PtPd6CaSr2B2 (space group No. 166) was studied in DFT-r2SCAN, where its computed band gap with SOC equals 0.00 eV.

La2Au3Zn2 (space group Cmcm) was studied in DFT-r2SCAN, where its computed band gap with SOC equals 0.00 eV.